First-principles data

With r2SCAN+rVV10, we obtain for C14H14Cl2N4O4 (space group P21/c) an average Bader volume of C of 9.0 Å^3, an average Bader volume of H of 4.8 Å^3, an average Bader volume of O of 16.1 Å^3, an average Bader volume of N of 15.3 Å^3 and an average Bader volume of Cl of 30.0 Å^3.
With r²SCAN, we obtain for Nb2InB (space group R-3m) an average Bader volume of Nb of 15.0 Å^3, an average Bader volume of In of 24.1 Å^3 and an average Bader volume of B of 12.1 Å^3.
With r²SCAN, we obtain for TaNb2In (space group P4/mmm) an average Bader volume of Ta of 19.1 Å^3, an average Bader volume of Nb of 17.5 Å^3 and an average Bader volume of In of 20.4 Å^3.
Calculations on AsBiSr (space group #63) with r2SCAN+rVV10 yield an average Bader volume of Sr of 20.2 Å^3, an average Bader volume of Bi of 37.8 Å^3 and an average Bader volume of As of 32.1 Å^3.
Calculations on ZnGa4Al15 (space group P4/mmm) with r²SCAN yield an average Bader volume of Zn of 17.3 Å^3, an average Bader volume of Ga of 20.0 Å^3 and an average Bader volume of Al of 14.9 Å^3.
Calculations on Al6La2Zn3 (space group #189) with r²SCAN yield an average Bader volume of La of 23.4 Å^3 and an average Bader volume of Zn of 25.2 Å^3.
Calculations on La3Sb2Te (space group Immm) with r2SCAN+rVV10 yield an average Bader volume of La of 24.5 Å^3, an average Bader volume of Sb of 44.8 Å^3 and an average Bader volume of Te of 43.5 Å^3.
Calculations on Rb2KBiF6 (space group Fm-3m) with r²SCAN yield an average Bader volume of Rb of 30.6 Å^3, an average Bader volume of K of 17.7 Å^3, an average Bader volume of Bi of 17.0 Å^3 and an average Bader volume of F of 19.4 Å^3.